{"formula": "CrRh2Pb", "sg": "I4/mmm", "case": "+2% biaxial strain in the (001) plane", "xc": "PET-OMat-S (machine-learned potential)", "average volume per atom [Å³/atom]": 16.4}